Simulation summary

We ran HSE on triclinic Na23AuSi12O36 in P1 and found that its crystal density is 2.91 g cm⁻³.
We ran GGA-PBEsol on tetragonal HfTaSi2AsSe in P4mm and found that its net spin moment is 0.00 Bohr magnetons per atom.
We ran r2SCAN+U on CsRbFeF6 in I-4m2 and found that its atomic volume is 18.7 Å³ per atom.
We ran TM on tetragonal Hg5SSe4 in I4/mmm and found that its atomic volume is 22.8 Å³ per atom.